Computed values

| Crystal | Space group | System | Theory | Remark | Result |
|---|---|---|---|---|---|
| VTi3Si4 | Pmmm, no. 47 | - | PET-OMat-S (machine-learned potential) | - | lowest optical phonon at the zone centre (negative if imaginary) -49.88 cm⁻¹ |
| RhY2Si | Amm2, no. 38 | - | PBEsol | - | lowest optical phonon at the zone centre (negative if imaginary) 100.8 cm⁻¹ |
| ScGd3O | Pm-3m, no. 221 | at a pressure of 1.5 GPa | SevenNet-0 (machine-learned potential) | not the ground state | lowest optical phonon at the zone centre (negative if imaginary) -150.0 cm⁻¹ |
| D022 Al3Nb | - | - | WC | - | lowest optical phonon at the zone centre (negative if imaginary) 171.0 cm⁻¹ |
| Y3Ge2 | R-3m | - | BEEF-vdW | - | lowest optical phonon at the zone centre (negative if imaginary) 65.82 cm⁻¹ |
| LiO2Cl | Cmcm, no. 63 | at a pressure of 1 GPa | rVV10 | - | lowest optical phonon at the zone centre (negative if imaginary) 52.84 cm⁻¹ |
| HfS2 | R-3m, no. 166 | - | rVV10 | - | lowest optical phonon at the zone centre (negative if imaginary) 134.5 cm⁻¹; mean lattice thermal conductivity at 300 K 9.284 W/(m K); lattice thermal conductivity across the c axis at 300 K 12.70 W/(m K); mean lattice thermal conductivity at 300 K with a single isotope of each element 9.327 W/(m K) |
| RhKF6 | R-3, no. 148 | at a pressure of 10 GPa | r2SCAN | - | lowest optical phonon at the zone centre (negative if imaginary) -389.3 cm⁻¹ |
| ordered Cs0.25Rb0.5K0.25H | P4/mmm, no. 123 | - | PET-OMat-S (machine-learned potential) | - | lowest optical phonon at the zone centre (negative if imaginary) 40.18 cm⁻¹ |
| Sn2Cu2Ag | P-6m2, no. 187 | - | PET-MAD-S 1.6 (machine-learned potential) | - | lowest optical phonon at the zone centre (negative if imaginary) -48.92 cm⁻¹ |
| H8NC3Cl | P21/c, no. 14 | uniaxially strained by +2.4% along [010] | r2SCAN | - | lowest optical phonon at the zone centre (negative if imaginary) 34.84 cm⁻¹; mean electronic relative permittivity 2.433; long-wavelength refractive index (mean over directions) 1.560 |
| Ba3GeO5 | P-43m | - | PBEsol | - | lowest optical phonon at the zone centre (negative if imaginary) 52.38 cm⁻¹ |
| MnB2 | P63/mmc, no. 194 | - | r2SCAN | - | lowest optical phonon at the zone centre (negative if imaginary) 142.3 cm⁻¹ |
| K5H4Cl | Immm, no. 71 | in the Rb5H4Cl lattice | SevenNet-0 (machine-learned potential) | - | lowest optical phonon at the zone centre (negative if imaginary) -25.61 cm⁻¹ |
| Al2Pt5Gd | I4/mmm, no. 139 | - | HSE06 | - | lowest optical phonon at the zone centre (negative if imaginary) 73.70 cm⁻¹ |
| AlBN2 | P-4m2, no. 115 | (110) biaxial strain, ε = -1.5% | PBEsol | - | lowest optical phonon at the zone centre (negative if imaginary) 229.5 cm⁻¹; mean electronic relative permittivity 4.783; long-wavelength refractive index (mean over directions) 2.187 |
| SnK2H6 | P-3m1, no. 164 | - | r2SCAN+D3(BJ) | - | lowest optical phonon at the zone centre (negative if imaginary) 106.9 cm⁻¹; mean electronic relative permittivity 3.410; long-wavelength refractive index (mean over directions) 1.847 |
| Zr3Sb2 | R-3m, no. 166 | - | MACE-MPA-0 (machine-learned potential) | - | lowest optical phonon at the zone centre (negative if imaginary) 29.01 cm⁻¹ |
| GaZn2PN4 | I-4, no. 82 | (001) biaxial strain, ε = +2% | r2SCAN | - | lowest optical phonon at the zone centre (negative if imaginary) 172.4 cm⁻¹ |
| ordered In0.25Ga0.5Al0.25As | Amm2, no. 38 | - | PBEsol | - | lowest optical phonon at the zone centre (negative if imaginary) 44.70 cm⁻¹; mean lattice thermal conductivity at 300 K 18.61 W/(m K); mean lattice thermal conductivity at 300 K with a single isotope of each element 18.74 W/(m K) |
| Ba2C3 | Pnnm, no. 58 | - | MACE-MPA-0+D3(BJ) (machine-learned potential) | doubtful: it relaxed to a cell whose proportions differ from the given one's by over 8% | lowest optical phonon at the zone centre (negative if imaginary) 63.62 cm⁻¹ |
| GaNi2Pd | P4/mmm, no. 123 | - | r2SCAN | - | lowest optical phonon at the zone centre (negative if imaginary) 124.9 cm⁻¹ |
| MoBr6 | R-3, no. 148 | at a pressure of 8 GPa | r2SCAN+rVV10 | - | lowest optical phonon at the zone centre (negative if imaginary) 77.84 cm⁻¹ |
| FeB-type HfSi | Pnma, no. 62 | at a pressure of 2.5 GPa | PBEsol | - | lowest optical phonon at the zone centre (negative if imaginary) 114.9 cm⁻¹ |
| Al4NAs3 | Pmm2, no. 25 | in the Ga4NAs3 lattice | PBEsol | - | lowest optical phonon at the zone centre (negative if imaginary) 80.23 cm⁻¹ |
| In4AuPd2 | C2/m, no. 12 | +4.5% shear deformation between [010] and [001] | r2SCAN | doubtful: the k-mesh, or the interpolation on it, may be too coarse | lowest optical phonon at the zone centre (negative if imaginary) 60.57 cm⁻¹ |
| ordered CuAl0.5In0.5Se2 | I-4, no. 82 | - | r2SCAN | - | lowest optical phonon at the zone centre (negative if imaginary) 60.01 cm⁻¹; mean lattice thermal conductivity at 300 K 5.227 W/(m K); lattice thermal conductivity across the c axis at 300 K 5.173 W/(m K); lattice thermal conductivity along the c axis at 300 K 5.336 W/(m K); mean lattice thermal conductivity at 300 K with a single isotope of each element 5.261 W/(m K) |
| Pt4Ir | I4/m, no. 87 | uniaxially strained by +2% along [110] | HSE06 | - | lowest optical phonon at the zone centre (negative if imaginary) 81.92 cm⁻¹ |
| HfSc2N | Immm, no. 71 | - | r2SCAN | - | lowest optical phonon at the zone centre (negative if imaginary) 161.1 cm⁻¹ |
| Zn6S5Te | Cm | - | Stillinger-Weber (force field) | - | lowest optical phonon at the zone centre (negative if imaginary) 71.93 cm⁻¹ |
| ordered Ta0.25Nb0.75VAl | Pmm2, no. 25 | (001)-plane biaxial strain: +1%, cell clamped out of plane | r2SCAN | - | lowest optical phonon at the zone centre (negative if imaginary) 93.21 cm⁻¹ |
| TiSiC2 | P-4m2 | at 5 GPa | r2SCAN | - | lowest optical phonon at the zone centre (negative if imaginary) 273.4 cm⁻¹; mean lattice thermal conductivity at 300 K 103.4 W/(m K); lattice thermal conductivity across the c axis at 300 K 123.1 W/(m K); mean lattice thermal conductivity at 300 K with a single isotope of each element 114.6 W/(m K) |